First-principles data

Crystal  Symmetry  System  Method  Remark  Result  measured
SrYAl<sub>4</sub>  F-43m, No. 216  (110) in-plane biaxial strain of -1%  LDA  -  volume 20.2 Å³/atom  -
Mg<sub>2</sub>ZnSn<sub>2</sub>  Ibam, No. 72  -  r2SCAN  -  nearest neighbours (Zn–Sn) 2.80 Å; nearest neighbours (Mg–Zn) 2.96 Å  -
Na<sub>3</sub>CePu<sub>2</sub>Se<sub>6</sub>  C2/m, No. 12  -  r2SCAN+rVV10  -  electron mass (at 5° from a) 14 m_e; electron mass (along b) 30 m_e  -
SnO<sub>2</sub>  Ibam, No. 72  -  PBEsol  -  static dielectric constant 9.9  SnO2 (P42/mnm): static permittivity 9 (ceramic)
K<sub>2</sub>EuO<sub>3</sub>  C2/c, No. 15  -  r2SCAN  -  energy above hull 49 meV/atom; cohesive energy 4.12 eV/atom; density 4.47 g/cm³  -
film of fluorite CaF<sub>2</sub>(111) on tetragonal TiAl(001)  -  -  r2SCAN+rVV10  this method missed its lab check  electronic permittivity of the film along the normal 2.21  -
spinel CdIn<sub>2</sub>Se<sub>4</sub>  -  -  r2SCAN+rVV10  -  nearest neighbours (Cd–Se) 2.64 Å; nearest neighbours (In–Se) 2.75 Å  -
MgMnSe2  Pna21  -  r2SCAN+rVV10  -  elastic constant (C44) 13.4 GPa; elastic constant (C55) 13.6 GPa; elastic constant (C66) 14.6 GPa  -
V<sub>2</sub>CoNiIr<sub>2</sub>Al<sub>2</sub>  P-4m2, No. 115  -  r2SCAN  -  log moment slope with log volume 0.80; hydrostatic bulk modulus 224 GPa  -
La<sub>2</sub>AgAl<sub>5</sub>  Cmcm, No. 63  -  r2SCAN  -  reflectance (450 nm) 60 %; reflectance (550 nm) 60 %; reflectance (633 nm) 62 %; reflectance (650 nm) 62 %  -
TeSe<sub>3</sub>O  P1, No. 1  (010) in-plane biaxial strain of +1%  r2SCAN  -  lowest optical phonon at the zone centre (negative if imaginary) 35.21 cm⁻¹  -
MgHg<sub>3</sub>Se<sub>3</sub>Te  P3m1, No. 156  -  PBEsol  -  elastic constant C44 11.69 GPa; Poisson's ratio (Hill average) 0.369; longitudinal speed of sound in a polycrystal 3.057 km/s; transverse speed of sound in a polycrystal 1.391 km/s; elastic Debye temperature 150.8 K  -
Zn<sub>4</sub>P<sub>6</sub>N<sub>12</sub>O  I-43m, No. 217  -  PBEsol  -  volume 11.2 Å³/atom  -
ZnInGaO<sub>4</sub>  R3m, No. 160  Cr at an interstitial site (Cr<sub>i</sub>)  r2SCAN with HSE06 band edges  further charges may be stable  unpaired electrons (charge +3) 3  -
Cu<sub>4</sub>In<sub>3</sub>AlSe<sub>8</sub>  P1, No. 1  electron carriers  HSE06 + spin-orbit coupling  -  Seebeck coefficient at 900 K (doping 1e+18 per cm³) -364 μV/K; Seebeck coefficient at 900 K (doping 1e+19 per cm³) -183 μV/K; Seebeck coefficient at 900 K (doping 1e+20 per cm³) -66 μV/K  -
Na<sub>2</sub>C<sub>2</sub>O<sub>4</sub>N<sub>8</sub>·3H<sub>2</sub>O  C2, No. 5  -  r2SCAN shifted to the HSE06 gap  -  onset of direct absorption at 1 per μm 2.95 eV; calculated onset above band gap 0.04 eV; direct absorption at 589 nm 0.00 per μm; efficiency of an ideal solar cell 0.5 μm thick by direct absorption 3.8 %  -
Tl<sub>2</sub>CrCl<sub>3</sub>F  Cmmm, No. 65  -  r2SCAN+U+rVV10  -  nearest neighbours (Cr–F) 1.96 Å; nearest neighbours (Cr–Cl) 2.50 Å; nearest neighbours (Tl–Cl) 3.15 Å  -
KYCdSeS<sub>2</sub>  R3m, No. 160  -  HSE06  -  calculated band gap 2.82 eV  -
YGaCO  R-3m, No. 166  -  PBEsol  -  lowest optical phonon at the zone centre (negative if imaginary) 88.10 cm⁻¹; mean electronic relative permittivity 8.350; long-wavelength refractive index (mean over directions) 2.890; birefringence (extraordinary less ordinary index) -0.468  -
CsScP<sub>2</sub>Se<sub>6</sub>  P312, No. 149  -  r2SCAN+rVV10 with independent particles and HSE06's gap  -  Abbe number 8.7  -
Zr<sub>3</sub>In  Pm-3n, No. 223  -  PBEsol  -  phonon-limited resistivity at 300 K 49.9 μΩ cm  -
Nb<sub>6</sub>FeSn  Pm-3, No. 200  -  r2SCAN  -  elastic constant (C11) 310 GPa; elastic constant (C12) 101 GPa; elastic constant (C44) 61.1 GPa  -
Sr2Al7Si  P-4m2  -  r2SCAN  -  electrons per atom (filled shells, Al 3p) 2.4; band centre from the Fermi level (filled shells, Al 3p) -3.27 eV; electrons per atom (filled shells, Si 3p) 2.9; band centre from the Fermi level (filled shells, Si 3p) -3.61 eV  -
ZrTi<sub>2</sub>Te<sub>6</sub>  P-31m, No. 162  -  rev-vdW-DF2  -  calculated band gap 0.00 eV  -